Calculated properties

r2SCAN0 gives Bi11SbF36 [C2, No. 5] a unit cell volume (Z = 2) of 1264 Å³. r2SCAN0 predicts that Ba16Zr7WO32 [P4/mmm, No. 123] has a cell volume V (Z = 1) of 929.0 Å³.